Simulation summary

When CdSb2O4 (P42/mbc) is calculated with HSE06, the unit cell volume is 508.8 Å³, the number of atoms in the cell is 28 and the volume per atom is 18.17 Å³. When rock-salt YN is calculated with r2SCAN, the volume of the unit cell (8 atoms) is 117.4 Å³.